{"formula": "RbCd(CO3)F", "sg": "P-6c2", "xc": "DFT-r2SCAN", "remark": "signs depend on the cell's orientation", "ionic Pockels coefficient r22 [pm/V]": -0.96}
{"formula": "GeSb2Se4", "sg": "R-3m, #166", "case": "antimony vacancy, in the growth environment that most promotes this defect", "xc": "r2SCAN+rVV10 with HSE06 band edges", "remark": "Its formation energy is below zero at every Fermi level, so either the crystal takes up this defect in bulk, or a competing phase that would limit it isn't listed", "charge-state 0 formation energy (EF at the VB maximum) [eV]": -0.31, "charge-state -1 formation energy (EF at the VB maximum) [eV]": -0.31, "charge-state -2 formation energy (EF at the VB maximum) [eV]": -0.31, "charge-state -3 formation energy (EF at the VB maximum) [eV]": -0.30}
{"formula": "CsRbSn2Bi2", "sg": "P3m1, #156", "xc": "r2SCAN+rVV10 shifted to the HSE06 gap", "static refractive index n(0)": 3.85, "electronic part of the relative permittivity (εel)": 14.8, "real refractive index (589 nm)": 4.02, "long-wavelength birefringence": 0.431, "optical anisotropy Δn (589 nm)": 1.176, "energy at which direct absorption first reaches 1 per micrometre [eV]": 0.30}
{"formula": "RhPt2Ge3", "sg": "R-3c", "xc": "DFT-r2SCAN", "width of the energy range where the principal components of Re ε differ in sign [eV]": 0.00, "mean interband ε″ (800–2500 nm)": 17}